The (011) surface of LiNb2O5 (Cmcm) was studied in r2SCAN meta-GGA, where its specific surface energy equals 0.96 J/m^2.
Within r2SCAN+rVV10, tetragonal Cs5P5Se12 (P-4) is found to have an electron DOS mass mde of 0.79 mₑ, an effective conduction band density of states (300 K) of 1.8e+19 per cm³, an energy of the next conduction band above the lowest one of 0.01 eV, an effective hole mass of 1.5 mₑ, a mh* (DOS) of 1.6 mₑ and an effective valence band density of states (300 K) of 5.1e+19 per cm³.